Computed values

Within Boltzmann equation in r2SCAN+rVV10, orthorhombic Ag2CdSnTe2Se2 (Fmm2, #42) (remark: without scattering by electrons) is found to have a lattice thermal conductivity anisotropy κ_max/κ_min at room temperature (dispersion-corrected r2SCAN) of 1.6, a vdW-corrected r2SCAN phonon thermal conductivity κph in the direction of poorest heat conduction at room temperature of 0.45 W/(m·K) and an average κL at room temperature (BTE, r2SCAN) of 0.59 W/(m·K).